When CoBa4S5 (#62) is calculated with r2SCAN meta-GGA, the calculated density is 4.37 g/cc, the signed distance to the hull of all other phases (positive above) is 54 meV per atom and the crystal binding energy relative to isolated atoms is 4.75 eV per atom.

When Zr3AuS (Cmcm) is calculated with r2SCAN meta-GGA, the calculated density is 8.28 g/cc, the signed distance to the hull of all other phases (positive above) is -2 meV per atom, the crystal binding energy relative to isolated atoms is 5.71 eV per atom and the DOS at EF is 0.86 per eV per atom.

When Ti2MgN3 (#70) is calculated with r2SCAN meta-GGA, the calculated density is 4.68 g/cc, the signed distance to the hull of all other phases (positive above) is -1 meV per atom, the crystal binding energy relative to isolated atoms is 5.94 eV per atom and the DOS at EF is 0.29 per eV per atom.

In the lab, TiSe2 (P-3m1) shows a cohesive energy of 4.49 eV per atom (heats of formation). In the lab, TiSe2 (hexagonal, P-3m1) shows a density of 5.26 g/cm³. When TiSe2 (titanium diselenide) (#187) is calculated with r2SCAN+rVV10, the calculated density is 5.16 g/cc, the signed distance to the hull of all other phases (positive above) is 133 meV per atom, the crystal binding energy relative to isolated atoms is 4.61 eV per atom and the DOS at EF is 0.18 per eV per atom.

When non-crystalline Si0.79Mg0.21O0.583N0.805 is calculated with r2SCAN+rVV10 (remark: a learned potential made the glass), the mass density (ρ) is 2.876 g/cc, the elastic modulus is 176.774 GPa, the mean cation coordination number is 4.155, the mean bond length ⟨d⟩ is 1.802 Å and the per-atom formation energy is -1.827 eV per atom.

When MoClI3 (#186) is calculated with HSE06+D3, the calculated density is 3.760 g/cc, the average nearest-neighbour interatomic distance is 2.430 Å, the a-axis lattice constant is 8.649 Å, the cell length c is 6.982 Å and the mean distance between the Mo site and its first-shell neighbors is 2.222 Å.

We ran r2SCAN+U on corundum-type Nb2Co4O9 and found that its calculated density is 5.73 g/cc and its signed distance to the hull of all other phases (positive above) is 1 meV per atom.

When Pt4Si7 (#227) is calculated with DFT (PBEsol), the calculated density is 8.83 g/cc, the signed distance to the hull of all other phases (positive above) is 24 meV per atom and the DOS at EF is 0.31 per eV per atom.

Experimentally, CoTe (P63/mmc) has a density of 8.77 g/cm³ (B8). We ran r2SCAN meta-GGA on CoTe (cobalt(II) telluride) (#194) and found that its calculated density is 8.30 g/cc, its crystal binding energy relative to isolated atoms is 3.54 eV per atom and its DOS at EF is 0.308 per eV per atom.

We ran r2SCAN+U+rVV10 on MnK2Cl2F4 (#139) and found that its calculated density is 2.52 g/cc and its signed distance to the hull of all other phases (positive above) is 26 meV per atom.

We ran r2SCAN meta-GGA on ThCr2Si2-type Ir2YSi2 and found that its calculated density is 10.73 g/cc, its signed distance to the hull of all other phases (positive above) is -95 meV per atom, its crystal binding energy relative to isolated atoms is 6.72 eV per atom and its DOS at EF is 0.35 per eV per atom.

When a-Fe60Co24P16 is calculated with r2SCAN meta-GGA (remark: a learned potential made the glass), the mass density (ρ) is 7.50 g/cc.

We ran r2SCAN meta-GGA on In5OsB6O18 (#2) and found that its calculated density is 6.00 g/cc, its signed distance to the hull of all other phases (positive above) is 50 meV per atom and its crystal binding energy relative to isolated atoms is 5.76 eV per atom.

We ran r2SCAN meta-GGA on Mg4Ag3F12 (#204) and found that its calculated density is 4.63 g/cc, its signed distance to the hull of all other phases (positive above) is 22 meV per atom, its crystal binding energy relative to isolated atoms is 4.22 eV per atom and its DOS at EF is 0.80 per eV per atom.

We ran r2SCAN+rVV10 on non-crystalline Ge46Te28Se26 (remark: a learned potential made the glass) and found that its mass density (ρ) is 5.089 g/cc, its elastic modulus is 27.006 GPa, its mean coordination number is 2.917, its mean bond length ⟨d⟩ is 2.589 Å and its per-atom formation energy is -0.038 eV per atom.

When CuCr2V (#129) is calculated with r2SCAN meta-GGA, the calculated density is 7.24 g/cc, the signed distance to the hull of all other phases (positive above) is 31 meV per atom, the crystal binding energy relative to isolated atoms is 3.85 eV per atom and the DOS at EF is 0.54 per eV per atom.

When LiGaTe2 (lithium gallium telluride) (#164) is calculated with r2SCAN+rVV10, the calculated density is 4.75 g/cc, the crystal binding energy relative to isolated atoms is 3.01 eV per atom and the DOS at EF is 0.012 per eV per atom.

When InAg6 (#148) is calculated with r2SCAN meta-GGA, the calculated density is 9.99 g/cc, the signed distance to the hull of all other phases (positive above) is 48 meV per atom, the crystal binding energy relative to isolated atoms is 2.78 eV per atom and the DOS at EF is 0.29 per eV per atom.

In the lab, unstrained Mn3Si (low temperature form, Fm-3m) shows a density of 6.71 g/cm³ (pycnometry). We ran DFT (PBEsol) on Heusler-type trimanganese silicide (-0.5% biaxial strain in the (001) plane) (remark: doubtful) and found that its calculated density is 7.464 g/cc, its average nearest-neighbour interatomic distance is 2.407 Å, its minimum first-shell coordination distance d_min of Mn is 2.407 Å, its largest Mn–ligand distance in the first coordination shell is 2.407 Å and its (001) out-of-plane strain is 0.568 %.

When non-crystalline 34.2Al2O3–65.8SrO (mol%) is calculated with r2SCAN+rVV10 (remark: a learned potential made the glass), the mass density (ρ) is 3.770 g/cc, the elastic modulus is 79.271 GPa, the mean cation coordination number is 5.216, the mean bond length ⟨d⟩ is 2.263 Å and the per-atom formation energy is -3.232 eV per atom.

We ran r2SCAN+rVV10 on Zn3OF4 (#63) and found that its calculated density is 4.88 g/cc, its signed distance to the hull of all other phases (positive above) is 61 meV per atom and its crystal binding energy relative to isolated atoms is 3.72 eV per atom.

When NiIrSi2 (Pmc21) is calculated with r2SCAN meta-GGA, the calculated density is 9.71 g/cc, the signed distance to the hull of all other phases (positive above) is 29 meV per atom, the crystal binding energy relative to isolated atoms is 5.89 eV per atom and the DOS at EF is 0.31 per eV per atom.

Experimentally, Sb2Te3 (R-3m) has a density of 6.44 g/cm³ (298 K). We ran rev-vdW-DF2 on tellurantimony (antimony telluride) and found that its calculated density is 6.35 g/cc, its signed distance to the hull of all other phases (positive above) is -31 meV per atom and its DOS at EF is 0.00 per eV per atom.

We ran r2SCAN meta-GGA on SnMgP2 (#122) and found that its calculated density is 3.40 g/cc, its signed distance to the hull of all other phases (positive above) is -10 meV per atom and its crystal binding energy relative to isolated atoms is 3.35 eV per atom.

When FeMnCaGe2 (#129) is calculated with r2SCAN meta-GGA, the calculated density is 5.47 g/cc, the signed distance to the hull of all other phases (positive above) is 35 meV per atom, the crystal binding energy relative to isolated atoms is 3.95 eV per atom and the DOS at EF is 0.36 per eV per atom.

We ran r2SCAN+rVV10 on GeNbSbO5 (#14) and found that its calculated density is 5.43 g/cc, its signed distance to the hull of all other phases (positive above) is 76 meV per atom and its crystal binding energy relative to isolated atoms is 5.56 eV per atom.

We ran r2SCAN meta-GGA on Ni2FeY2 (#64) and found that its calculated density is 6.41 g/cc, its signed distance to the hull of all other phases (positive above) is 28 meV per atom, its crystal binding energy relative to isolated atoms is 4.71 eV per atom and its DOS at EF is 0.48 per eV per atom.

When AgPdSr4 (#15) is calculated with r2SCAN meta-GGA (remark: elastically unstable), the calculated density is 4.22 g/cc.

We ran r2SCAN meta-GGA on BaCa2O3 (P2/m) and found that its calculated density is 4.51 g/cc, its signed distance to the hull of all other phases (positive above) is 54 meV per atom and its crystal binding energy relative to isolated atoms is 5.47 eV per atom.

We ran r2SCAN+rVV10 on Ba2Pt4AgBi3 (P-4m2) and found that its calculated density is 11.9 g/cc.

When MgSrN (#63) is calculated with r2SCAN+rVV10 (remark: elastically unstable), the calculated density is 3.12 g/cc.

When BeSiAs2O8 (#81) is calculated with r2SCAN meta-GGA, the calculated density is 3.17 g/cc, the signed distance to the hull of all other phases (positive above) is 4 meV per atom and the crystal binding energy relative to isolated atoms is 5.05 eV per atom.